Task: estimate the PBEsol result for ordered Zr0.75Ti0.25O2 (space group Pm) (remark: doubtful: the cell and its end members may not have kept one structure).
Answer: excess enthalpy over a mechanical mixture of Pnma TiO2 and Pnma ZrO2 24.28 meV/atom